Simulation summary

zircon lutetium vanadate by TASK -> calculated excess of the least direct gap over the band gap in TASK 0.00 eV
RbKSn2O3 (R-3m, #166) by TASK -> calculated excess of the least direct gap over the band gap in TASK 0.00 eV